Calculated properties

PET-MAD-S 1.6 (machine-learned potential) run on Ga₆NP₄As (P3m1, no. 156) finished: unit cell volume = 228.9 Å³, number of atoms in the cell = 12
r²SCAN run on Mo2RhNiAl4 (R-3m) finished: unit cell volume (hexagonal axes, Z = 3) = 332.1 Å³, volume per atom = 13.84 Å³
GGA-PBEsol run on CaAuBi (P63/mmc) finished: cell volume (Z = 2) = 158.8 Å³
r²SCAN+rVV10 run on SnInTe (R3̄m, no. 166) finished: cell volume V (hexagonal axes, Z = 6) = 645.1 Å³
DFT-LDA run on alpha-CoI2 (P-3m1) (remark: not the ground state; doubtful) finished: unit cell volume (3 atoms) = 71.49 Å³
r²SCAN run on BiLiS₂ (R3̄m, no. 166) finished: cell volume V (hexagonal axes, 12 atoms) = 258.3 Å³
HSE run on RuRhP (F-43m) finished: cell volume V = 164.2 Å³, number of formula units Z = 4
DFT-LDA run on Mo2Al (Cmcm) finished: volume of the unit cell = 177.4 Å³, number of atoms in the cell = 12, volume per atom = 14.78 Å³